r2SCAN run on TaBe2Si2 (I4/mmm) finished: total magnetic moment = 0.00 μB per formula unit
r²SCAN+rVV10 run on Ni5SbTe2 (I4/mmm) finished: magnetic moment per formula unit = 0.00 μB
PBEsol run on NbW3TiC5 (P3m1) finished: total magnetic moment = 0.28 μB per formula unit
PBE run on Sr2RhO2S2 (Imm2) (remark: another spin order may be lower) finished: total spin moment = 0.82 μB per formula unit